DFT (r2SCAN) gives La2RuPdN (P4/mmm) an energy above the convex hull of 92 meV atom⁻¹, an atomisation energy per atom of 5.47 eV atom⁻¹, a total DOS at the Fermi energy of 0.38 per eV per atom, a band-structure Sommerfeld coefficient γ_band of 4.50 mJ/(mol K²) and a mass density of 7.95 g cm⁻³. DFT (r2SCAN) gives ScHf2Ti3N6 (C2/m, monoclinic) an energy above the convex hull of 35 meV atom⁻¹, an atomisation energy per atom of 6.92 eV atom⁻¹, a total DOS at the Fermi energy of 0.36 per eV per atom, a band-structure Sommerfeld coefficient γ_band of 10.3 mJ/(mol K²), a mass density of 8.29 g cm⁻³ and a spin-orbit-corrected formation energy per atom of -1.959 eV atom⁻¹. DFT (r2SCAN) predicts that TmCo2Si2 (I4/mmm, tetragonal) has an energy above the convex hull of 0.0 meV atom⁻¹, a total DOS at the Fermi energy of 0.40 per eV per atom, a band-structure Sommerfeld coefficient γ_band of 4.70 mJ/(mol K²) and a mass density of 8.11 g cm⁻³. r2SCAN+U predicts that CuMg4O5 (I4/mmm) has an energy above the convex hull of 42 meV atom⁻¹, a total DOS at the Fermi energy of 0.06 per eV per atom, a band-structure Sommerfeld coefficient γ_band of 1.4 mJ/(mol K²) and a mass density of 4.28 g cm⁻³. r2SCAN+rVV10 predicts that Sc4SeBr6 (Pbam, orthorhombic) has an energy above the convex hull of 14 meV atom⁻¹, an atomisation energy per atom of 4.38 eV atom⁻¹, a total DOS at the Fermi energy of 0.39 per eV per atom, a band-structure Sommerfeld coefficient γ_band of 10.1 mJ/(mol K²) and a mass density of 3.95 g cm⁻³. DFT (r2SCAN) predicts that Sr2CaPt4Zn3 (P-4m2, tetragonal) has an energy above the convex hull of 77 meV atom⁻¹, an atomisation energy per atom of 4.04 eV atom⁻¹, a total DOS at the Fermi energy of 0.40 per eV per atom, a band-structure Sommerfeld coefficient γ_band of 9.5 mJ/(mol K²), a mass density of 9.47 g cm⁻³ and a spin-orbit-corrected formation energy per atom of -0.723 eV atom⁻¹. DFT (r2SCAN) predicts that Cu3FeSe4 (Pmn2_1, orthorhombic) has an energy above the convex hull of 31 meV atom⁻¹, an atomisation energy per atom of 3.57 eV atom⁻¹, a total DOS at the Fermi energy of 0.42 per eV per atom, a band-structure Sommerfeld coefficient γ_band of 7.92 mJ/(mol K²) and a mass density of 5.66 g cm⁻³. DFT (r2SCAN) gives Sr4Pd3Ge (Pmm2, orthorhombic) an energy above the convex hull of 43 meV atom⁻¹, an atomisation energy per atom of 3.54 eV atom⁻¹, a total DOS at the Fermi energy of 0.47 per eV per atom, a band-structure Sommerfeld coefficient γ_band of 8.88 mJ/(mol K²) and a mass density of 5.43 g cm⁻³. r2SCAN+rVV10 predicts that AgIn4SnSe8 (R3m, rhombohedral) has an energy above the convex hull of 26 meV atom⁻¹, an atomisation energy per atom of 3.34 eV atom⁻¹, a total DOS at the Fermi energy of 0.18 per eV per atom, a band-structure Sommerfeld coefficient γ_band of 6.0 mJ/(mol K²), a mass density of 5.90 g cm⁻³ and a spin-orbit-corrected formation energy per atom of -0.561 eV atom⁻¹. DFT (r2SCAN) gives Sr2Pt3AuAs4 (P-4m2) an energy above the convex hull of 107 meV atom⁻¹, an atomisation energy per atom of 4.35 eV atom⁻¹, a total DOS at the Fermi energy of 0.30 per eV per atom, a band-structure Sommerfeld coefficient γ_band of 7.1 mJ/(mol K²), a mass density of 10.22 g cm⁻³ and a spin-orbit-corrected formation energy per atom of -0.778 eV atom⁻¹. DFT (r2SCAN) predicts that Pd2GeSi (Pmn2_1, orthorhombic) has an energy above the convex hull of 52 meV atom⁻¹, an atomisation energy per atom of 4.65 eV atom⁻¹, a total DOS at the Fermi energy of 0.25 per eV per atom, a band-structure Sommerfeld coefficient γ_band of 2.36 mJ/(mol K²) and a mass density of 8.43 g cm⁻³. DFT (r2SCAN) predicts that Fe2HfSi (Cmcm, orthorhombic) has an energy above the convex hull of 104 meV atom⁻¹, an atomisation energy per atom of 5.50 eV atom⁻¹, a total DOS at the Fermi energy of 0.48 per eV per atom, a band-structure Sommerfeld coefficient γ_band of 4.52 mJ/(mol K²), a mass density of 9.35 g cm⁻³ and a spin-orbit-corrected formation energy per atom of -0.412 eV atom⁻¹. DFT (r2SCAN) predicts that TaNbMo (I4mm, tetragonal) has an energy above the convex hull of 6 meV atom⁻¹, an atomisation energy per atom of 6.80 eV atom⁻¹, a total DOS at the Fermi energy of 0.89 per eV per atom, a band-structure Sommerfeld coefficient γ_band of 6.30 mJ/(mol K²), a mass density of 11.97 g cm⁻³ and a spin-orbit-corrected formation energy per atom of -0.133 eV atom⁻¹. DFT (r2SCAN) predicts that ScMgIr2 (Fm-3m, cubic) has an energy above the convex hull of 10 meV atom⁻¹, an atomisation energy per atom of 5.76 eV atom⁻¹, a total DOS at the Fermi energy of 0.40 per eV per atom, a band-structure Sommerfeld coefficient γ_band of 3.76 mJ/(mol K²), a mass density of 12.03 g cm⁻³ and a spin-orbit-corrected formation energy per atom of -0.739 eV atom⁻¹. DFT (r2SCAN) gives Sc6SnSi2 (Immm, orthorhombic) an energy above the convex hull of 51 meV atom⁻¹, an atomisation energy per atom of 4.74 eV atom⁻¹, a total DOS at the Fermi energy of 0.64 per eV per atom, a band-structure Sommerfeld coefficient γ_band of 13.59 mJ/(mol K²), a mass density of 3.86 g cm⁻³ and a spin-orbit-corrected formation energy per atom of -0.654 eV atom⁻¹. DFT (r2SCAN) gives HfFeGe (Pnma) an energy above the convex hull of 0.0 meV atom⁻¹, an atomisation energy per atom of 5.53 eV atom⁻¹, a total DOS at the Fermi energy of 0.27 per eV per atom, a band-structure Sommerfeld coefficient γ_band of 1.92 mJ/(mol K²), a mass density of 10.82 g cm⁻³ and a spin-orbit-corrected formation energy per atom of -0.558 eV atom⁻¹.